Calculated properties

Crystal & Symmetry & Case & Functional & Remark & Acceptor transition level relative to the valence band maximum [eV] & Energy separation between the deepest defect level and the nearest band edge [eV] \\
\hline
Cd2SnSiAs4 & I-4 & Li on Cd's site & a hydrogen-like model (on r2SCAN+rVV10's band mass) & a hydrogen-like estimate & 0.02 & 0.02 \\